r2SCAN meta-GGA gives rhombohedral Ce1 Li8 O6 (R-3) a static permittivity of 12.

r2SCAN and HSE06 gives SrAg2F6 (P21/m) a static permittivity of 7.

DFT (PBEsol) gives rhombohedral Ga2 O3 (R-3) a static permittivity of 14. In the lab, Ga2 O3 (C2/m) shows a static permittivity of 10 (approximate).

DFT (PBEsol) predicts that rhombohedral F6 In2 Rb1 Y1 (R3) has a static permittivity of 13.

r2SCAN and r2SCAN+rVV10 gives Ca3Mg2Cu2Sb4 (P-3m1) a static permittivity of 18.

DFT (PBEsol) predicts that orthorhombic Cd1 Mg3 O4 (Pmmm) has a static permittivity of 17.

r2SCAN meta-GGA predicts that monoclinic Ag5 Ba2 S6 Y1 (C2/m) has a static permittivity of 14.

r2SCAN meta-GGA predicts that tetragonal Al1 In1 Mg1 S4 (I-4) has a static permittivity of 7.

r2SCAN+D3(BJ) gives monoclinic B2 Ba1 Mg1 O5 (C2) a static permittivity of 7.

DFT (PBEsol) predicts that cubic K1 Rb1 Te1 (F-43m) has a static permittivity of 6.

r2SCAN meta-GGA gives CsInW2O8 (P-3m1) a static permittivity of 6.

r2SCAN meta-GGA gives tetragonal Mg4 Pb1 Se1 Te4 (I4/mmm) (at 2 GPa) (remark: doubtful) a static permittivity of 29.